First-principles data

## B2 GaRh (Pm3̄m, cubic)
HSE06 with spin–orbit coupling results
number density of carriers of each sign without doping at 300 K: 4.4e+21 cm⁻³
number density of carriers of each sign without doping at 600 K: 4.4e+21 cm⁻³
number density of carriers of each sign without doping at 900 K: 4.4e+21 cm⁻³

## GeAs4Se8 (F-43m)
r2SCAN+rVV10 results
incompressibility: 40 GPa

## ordered Hg₀.₂₅Zn₀.₇₅S (Pmn2₁, orthorhombic), at a temperature of 300 K
DFT (r2SCAN) results
lattice thermal conductivity κ_L of an individual 100 nm crystallite along the a axis: 2.3 W/(m K)
b-axis lattice thermal conductivity of a single 100 nm grain: 1.7 W/(m K)
intragrain lattice thermal conductivity along c for a grain size of 100 nm: 2.3 W/(m K)

## strontium silver sulfide SrAg₂S₂ (P3̄m1, trigonal)
hybrid DFT (HSE06) results
calculated band gap: 1.9 eV

## intermetallic BaAu₂ZnIn (I4̄m2, tetragonal)
DFT (r2SCAN) results
enthalpy of formation: -0.6 eV/atom

## InScNa₂I₄Br₂ (P1̄, triclinic)
DFT-PBEsol results
lowest optical phonon frequency at Γ (imaginary shown as negative): 32.00 cm-1
ε_∞ (isotropic average): 4.858
zero-frequency electronic refractive index (directional average): 2.204

## Rb2AgSb (Cmcm)
r2SCAN+rVV10 shifted to the HSE06 gap results
zero-frequency electronic refractive index: 2.58
high-frequency dielectric constant: 6.65
refractive index n (λ = 589 nm): 3.24
Δn(λ → ∞): 0.421
birefringence at 589 nm: 0.777
direct absorption onset at α = 1 μm⁻¹: 2.30 eV

## intermetallic Zr₂FeRh (P4/mmm, tetragonal)
DFT (r2SCAN) results
free-carrier plasma frequency: 4.49 eV
root mean square (RMS) electron velocity on the Fermi surface: 4.86 ×10⁵ m/s
product of electrical resistivity ρ and carrier mean free path λ: 12.6 ×10⁻¹⁶ Ω m²
plasma frequency along the direction where it is lowest: 4.15 eV
maximum Drude plasma frequency: 4.64 eV
resistivity × MFP along the best axis: 11.4 ×10⁻¹⁶ Ω m²

## Zr₅C₃Bi₂ (R3̄m, rhombohedral)
DFT (r2SCAN) results
mean atomic volume: 18 Å³/atom

## Mn2FeIn3 (P4/mmm)
DFT-PBEsol results
average DOS within approximately ±0.4 eV of the Fermi level: 0.839 states/eV per atom
spin polarization near the Fermi level: -30.44 %
highest spin magnetic moment among all atomic sites: 2.939 Bohr magnetons

## scandium zirconium nickel telluride Sc₃Zr₃NiTe₂ (P6̄2m, hexagonal)
DFT (r2SCAN) results
Zr NQCC (absolute value): 22.1 MHz
highest pure quadrupole resonance frequency of zirconium: 5.92 MHz
V_zz at the Ni nucleus: 8.90 ×10²¹ V/m²
η_Q(Ni): 0.02
Ni NQCC (absolute value): 34.9 MHz
highest pure quadrupole resonance frequency of nickel: 17.4 MHz

## intermetallic Ta₂Mo₅ (C2/m, monoclinic)
DFT (r2SCAN) results
enthalpy of formation: -0.2 eV/atom

## Sr₃SnO(100)/triclinic HfZrO₄(001) [baddeleyite (001)] stack
r2SCAN+rVV10 results
smallest cross-interface atomic separation: 2.30 Å
interface dipole: -0.868 eV

## MoSTe/SbI₃ heterobilayer
r2SCAN+rVV10 with HSE06 band edges results
conduction-band edge of the top layer above that of the bottom layer: 0.756 eV

## Ti2VW (F-43m)
DFT (r2SCAN) results
density: 8.72 g/cm³
formation energy ΔE_cp relative to the most competing phases: 75 meV atom⁻¹
atomization energy per atom: 5.47 eV/atom
density of states at the Fermi energy: 1.20 per eV per atom

## BaMgAg2Si (I-4m2)
AM05 results
mean atomic volume: 23 Å³/atom

## AlGaAs₂(100) [zincblende (110)]/Si₃Ge(112) [diamond structure (110)] heterointerface, fit 2
r2SCAN+rVV10 with dielectric-dependent hybrid r2SCAN band edges results
remark: not checked against measurements
valence-band edge of the film above that of the substrate: -0.59 eV
conduction-band edge of the film above that of the substrate: 0.47 eV

## S (Cmcm, orthorhombic), at a pressure of 6 GPa
vdW-DF2 results
m_e*: 0.48 m0

## intermetallic Nb₄RhIr₃ (Pmmm, orthorhombic)
DFT (r2SCAN) results
calculated band gap with SOC: 0.00 eV

## C5H8Cl3MnNO (P21/c)
hybrid DFT (HSE06) results
calculated band gap: 3.2 eV

## iron rhodium germanide FeRh₂Ge (Fm3̄m, cubic), constrained to the FeCo₂Ge lattice
EV93 results
net magnetization: 0.9 Bohr magnetons per atom
experiment: unstrained FeRh2Ge (L21 type, tetragonally distorted, I4/mmm): saturation moment per atom = 0.547 μB (77 K, in 3 kOe field, may be unsaturated)

## Zr8C5N3 (R-3m)
DFT (r2SCAN) results
mean ε2 over 800–2500 nm (interband only, no Drude term): 4.1

## ThSi2-type BaGe₂
DFT (r2SCAN) results
Re ε_r at 633 nm wavelength: -2.2
imaginary part of the dielectric constant at a wavelength of 633 nm: 9.9

## Y2RhZn3 (Cm)
DFT (r2SCAN) results
NN Zn–Zn separation: 2.51 Å
first-neighbor distance r(Rh–Zn): 2.58 Å
first-neighbor distance r(Y–Rh): 2.88 Å
first-neighbor distance r(Y–Zn): 2.96 Å